Ba3 Br1 In1 Se4 in I4/mcm, magnesium atom occupying an indium lattice site
functional: DD-RSH-CAM
transition level ε(+/-) measured from the VBM: 1.12 eV
transition level ε(+/-) measured down from the CBM: 2.61 eV

B8 barium oxide, lanthanum atom occupying a barium lattice site
functional: HSE06 hybrid DFT
remark: further charges may be stable
transition level ε(+/0) measured from the VBM: 3.79 eV
transition level ε(+/0) measured down from the CBM: 0.02 eV

Er1 Na1 S2 in R$\bar{3}$m, hydrogen in an interstitial position
functional: DD-RSH-CAM
remark: 4f levels left out
transition level ε(+/-) measured from the VBM: 2.58 eV
transition level ε(+/-) measured down from the CBM: 1.35 eV

LaAgOTe in P4/nmm, interstitial H
functional: r2SCAN with HSE06 band edges
remark: further charges may be stable
transition level ε(+/-) measured from the VBM: 1.04 eV
transition level ε(+/-) measured down from the CBM: 1.35 eV

CsOH·3H2O in P21/c, interstitial Cu
functional: HSE06 hybrid DFT
remark: further charges may be stable
transition level ε(3+/2+) measured from the VBM: 1.26 eV
transition level ε(3+/2+) measured down from the CBM: 5.25 eV
transition level ε(2+/+) measured from the VBM: 2.88 eV
transition level ε(2+/+) measured down from the CBM: 3.63 eV
transition level ε(+/-) measured from the VBM: 5.30 eV
transition level ε(+/-) measured down from the CBM: 1.21 eV

Au2 O11 Se4 in C2/c, gold self-interstitial
functional: HSE06 hybrid DFT
remark: further charges may be stable
transition level ε(3+/2+) measured from the VBM: 0.29 eV
transition level ε(3+/2+) measured down from the CBM: 2.69 eV
transition level ε(2+/+) measured from the VBM: 0.66 eV
transition level ε(2+/+) measured down from the CBM: 2.32 eV

Ge1 P4 Si1 Zn2 in I$\bar{4}$, phosphorus vacancy
functional: HSE06 hybrid DFT
transition level ε(+/0) measured from the VBM: 0.72 eV
transition level ε(+/0) measured down from the CBM: 1.17 eV
transition level ε(0/-) measured from the VBM: 1.18 eV
transition level ε(0/-) measured down from the CBM: 0.71 eV

RuPSe in P21/c, Se vacancy
functional: HSE06 hybrid DFT
transition level ε(+/0) measured from the VBM: 0.36 eV
transition level ε(+/0) measured down from the CBM: 0.46 eV